cubic AlPdRhHf in #216
functional: r2SCAN
energy above hull: 39 meV/atom
cohesive energy: 5.80 eV/atom
states at Fermi level: 0.56 per eV per atom
unenhanced Sommerfeld coefficient: 5.28 mJ/(mol K²)
density: 10.87 g/cm³
formation energy with spin-orbit coupling: -0.927 eV/atom

triclinic Ti9ScN9 in #2
functional: r2SCAN
energy above hull: 18 meV/atom
cohesive energy: 6.60 eV/atom
states at Fermi level: 0.40 per eV per atom
unenhanced Sommerfeld coefficient: 17.7 mJ/(mol K²)
density: 5.19 g/cm³

hexagonal GaZrCo2 in #194
functional: r2SCAN
energy above hull: 103 meV/atom
cohesive energy: 4.83 eV/atom
states at Fermi level: 0.57 per eV per atom
unenhanced Sommerfeld coefficient: 5.40 mJ/(mol K²)
density: 7.85 g/cm³

orthorhombic La3SbTe2 in #71
functional: r2SCAN+rVV10
energy above hull: 0.0 meV/atom
cohesive energy: 5.18 eV/atom
states at Fermi level: 0.52 per eV per atom
unenhanced Sommerfeld coefficient: 7.38 mJ/(mol K²)
density: 6.44 g/cm³
formation energy with spin-orbit coupling: -1.765 eV/atom

tetragonal ZnIr2Si in #123
functional: r2SCAN
energy above hull: 45 meV/atom
cohesive energy: 5.59 eV/atom
states at Fermi level: 0.32 per eV per atom
unenhanced Sommerfeld coefficient: 3.04 mJ/(mol K²)
density: 14.87 g/cm³
formation energy with spin-orbit coupling: -0.467 eV/atom

rock salt dysprosium bismuthide (DyBi)
functional: r2SCAN+rVV10
remark: 4f levels left out
energy above hull: 0.0 meV/atom
states at Fermi level: 0.12 per eV per atom
unenhanced Sommerfeld coefficient: 0.56 mJ/(mol K²)
density: 10.03 g/cm³
formation energy with spin-orbit coupling: -1.105 eV/atom
measured: formation enthalpy = -45 kcal/mol (NaCl type)

cubic InAu2Pd in #216
functional: PBEsol+DMFT
electronic heat capacity coefficient γ: 2.964 mJ/(mol K²)

orthorhombic ZnRhHf in #63
functional: r2SCAN
energy above hull: 0.0 meV/atom
cohesive energy: 5.17 eV/atom
states at Fermi level: 0.42 per eV per atom
unenhanced Sommerfeld coefficient: 2.97 mJ/(mol K²)
density: 11.66 g/cm³
formation energy with spin-orbit coupling: -0.744 eV/atom

Fe3Ni3B2 in P21
functional: r2SCAN
energy above hull: 66 meV/atom
cohesive energy: 5.21 eV/atom
states at Fermi level: 0.56 per eV per atom
unenhanced Sommerfeld coefficient: 10.56 mJ/(mol K²)
density: 7.88 g/cm³

Ta2Si4O13 in P321
functional: a learned potential, harmonic, at constant volume, without any electrons' part, on a structure that the potential relaxed and DFT didn't
harmonic heat capacity at 298 K by a learned potential: 302 J/(mol K)

orthorhombic USm2S5 in #62
functional: r2SCAN
vibrational entropy (50 K): 28.0 J/(mol K)
vibrational entropy (100 K): 87.2 J/(mol K)
vibrational entropy (200 K): 188.8 J/(mol K)
vibrational entropy (298 K): 260.0 J/(mol K)
vibrational entropy (600 K): 394.4 J/(mol K)
vibrational entropy (1000 K): 495.2 J/(mol K)

trigonal Ir2Pt in #164
functional: r2SCAN
lowest optical phonon at the zone centre (negative if imaginary): 74.36 cm⁻¹
mean linear thermal expansion coefficient at 300 K: 7.223 10⁻⁶/K
thermal expansion coefficient across the c axis at 300 K: 7.270 10⁻⁶/K
thermal expansion coefficient along the c axis at 300 K: 7.129 10⁻⁶/K
mean Grüneisen parameter at 300 K: 2.592
heat capacity at constant pressure at 300 K: 75.72 J/(mol K)